DFT results

compound & space group & method & remark & result \\
\hline
SrAgAl & Pmmn & r2SCAN & - & unit cell volume (12 atoms) 320.2 Å³ \\
ScGaN2 & R-3m & PET-OMAD-S (machine-learned potential) & - & unit cell volume (hexagonal axes) 123.4 Å³; number of formula units Z 3 \\
Ni6H & P-31m & r2SCAN & - & unit cell volume 65.31 Å³; number of formula units Z 1; volume per atom 9.330 Å³ \\
Ag2HgSiS2Te2 & C2 & PET-MAD-S 1.6 (machine-learned potential) & - & unit cell volume (Z = 2) 422.6 Å³; volume per atom 26.41 Å³ \\
MgCuAl3 & Pnma & r2SCAN & - & unit cell volume 335.8 Å³; number of atoms in the cell 20 \\
hcp cadmium metal & P63/mmc & PBEsol & - & unit cell volume 41.68 Å³; number of atoms in the cell 2; volume per atom 20.84 Å³ \\
TiAgF6 & P-1 & r2SCAN & - & unit cell volume 110.8 Å³; number of atoms in the cell 8; volume per atom 13.85 Å³ \\
Fe2IrAu & C2/m & HSE06 & - & unit cell volume (8 atoms) 115.4 Å³; volume per atom 14.42 Å³ \\
Ba2PbTiO6 & Pmc21 & r2SCAN & - & unit cell volume 290.2 Å³; number of atoms in the cell 20 \\
LaZnAl & Imm2 & PET-MAD-S 1.6 (machine-learned potential) & - & unit cell volume 277.4 Å³; number of formula units Z 4 \\
Ca4Te3 & R-3m & r2SCAN+rVV10 & - & unit cell volume (hexagonal axes) 724.7 Å³; number of formula units Z 3; volume per atom 34.51 Å³ \\
Lu2Ge2O7 (lutetium pyrogermanate) & Pnma & r2SCAN & - & unit cell volume 569.4 Å³; number of atoms in the cell 44 \\
antifluorite dirhodium phosphide & - & PBE & - & unit cell volume (12 atoms) 171.4 Å³; volume per atom 14.29 Å³ \\
bismuthinite (bismuth trisulfide) & Pnma & r2SCAN+rVV10 & - & unit cell volume 501.8 Å³; number of formula units Z 4 \\
CaLa3Zn3 & Cmmm & r2SCAN & - & unit cell volume 787.1 Å³; number of atoms in the cell 28 \\
MnRh4 & I4/m & r2SCAN & not the ground state & unit cell volume 137.7 Å³; number of atoms in the cell 10 \\